{"compound": "TiMo₃N₄", "space_group": "P6̄m2", "method": "MACE-MPA-0 (machine-learned potential)", "ΔEf [eV per atom]": -0.68}
{"compound": "Al2CO", "space_group": "R-3m", "method": "DFT (r2SCAN)", "ΔEf [eV per atom]": -1.22}
{"compound": "RbIn3S5", "space_group": "P2/m", "method": "r2SCAN+rVV10", "ΔEf [eV per atom]": -0.97}
{"compound": "LiTaTeO₆", "space_group": "R3", "method": "DFT (r2SCAN)", "ΔEf [eV per atom]": -2.08}
{"compound": "Ti₂Mo₃", "space_group": "R3̄m", "method": "DFT (r2SCAN)", "ΔEf [eV per atom]": -0.15}
{"compound": "HfOsP", "space_group": "Pnma", "method": "DFT-LDA", "ΔEf [eV per atom]": -0.98}
{"compound": "KTlSn2O3", "space_group": "Cm", "method": "DFT (r2SCAN)", "ΔEf [eV per atom]": -1.32}
{"compound": "Sb₂SeI", "space_group": "R3̄m", "method": "rev-vdW-DF2", "ΔEf [eV per atom]": -0.21}
{"compound": "Ba4AuHgSb2", "space_group": "P4/mmm", "method": "r2SCAN+rVV10", "ΔEf [eV per atom]": -1.03}
{"compound": "YSBr", "space_group": "Pnma", "method": "DFT (r2SCAN)", "ΔEf [eV per atom]": -2.26}
{"compound": "BaI₃Br", "space_group": "Cm", "method": "r2SCAN+rVV10", "ΔEf [eV per atom]": -1.34}
{"compound": "RbLiHg₂Sb₂", "space_group": "P3̄m1", "method": "DFT (r2SCAN)", "ΔEf [eV per atom]": -0.38}
{"compound": "Na₂BaSiO₄", "space_group": "P1̄", "method": "DFT (r2SCAN)", "ΔEf [eV per atom]": -2.64}
{"compound": "Zr₃TcOs₂", "space_group": "Immm", "method": "DFT (r2SCAN)", "ΔEf [eV per atom]": -0.59}
{"compound": "Li₂MnO₂", "space_group": "Immm", "method": "r2SCAN+rVV10", "ΔEf [eV per atom]": -1.89}
{"compound": "YGaSeO₆", "space_group": "P312", "method": "DFT (r2SCAN)", "ΔEf [eV per atom]": -1.99}
{"compound": "Mg₃SiGe₂N₆", "space_group": "P31m", "method": "PET-OMAD-S (machine-learned potential)", "ΔEf [eV per atom]": -0.65}
{"compound": "LaCu₂", "space_group": "P6/mmm", "method": "r2SCAN+SOC", "ΔEf [eV per atom]": -0.20}
{"compound": "MoSiC₂", "space_group": "R3m", "method": "LAK", "remark": "doubtful: it includes the strain energy of another functional's geometry", "ΔEf [eV per atom]": 0.27}
{"compound": "orthoferrite YFeO₃", "method": "DFT (PBE)", "ΔEf [eV per atom]": -2.42}
{"compound": "Ba₂NiVO₆", "space_group": "Fm3̄m", "method": "PBE+U", "ΔEf [eV per atom]": -2.44}
{"compound": "Na₂GeTeO₆", "space_group": "P3̄1c", "method": "DFT (PBE)", "ΔEf [eV per atom]": -1.50}
{"compound": "MnPbAs", "space_group": "P4/nmm", "method": "DFT (PBE)", "ΔEf [eV per atom]": -0.02}
{"compound": "NaOsAsO₆", "space_group": "P312", "system": "no spin", "method": "DFT (r2SCAN)", "ΔEf [eV per atom]": -1.30}